Computed values

We ran hybrid DFT (HSE06) on Ti6IrBi [Pm-3] and found that its average volume per atom is 16.8 Å3/atom.

When Pr4MgCo [F-43m] is calculated with DFT (r2SCAN), the formation energy from the elements is -0.03 eV atom⁻¹.

We ran vdW-DF3-opt2 on Sr2MgBN3 [P4/mmm] (remark: without LO-TO splitting) and found that its ω_max(Γ) is 1719 cm-1.

When Ba2ErSbO6 [Fm-3m] is calculated with DFT (r2SCAN), the EFG tensor eigenvalue V_zz for Ba is 0.00 ×10²¹ V/m², the EFG tensor eigenvalue V_zz for Er is 0.00 ×10²¹ V/m², the EFG tensor eigenvalue V_zz for Sb is 0.00 ×10²¹ V/m², the EFG tensor eigenvalue V_zz for O is 6.69 ×10²¹ V/m², the EFG asymmetry parameter η at the O site is 0.00 and the O quadrupolar coupling constant C_Q (absolute value) is 4.14 MHz.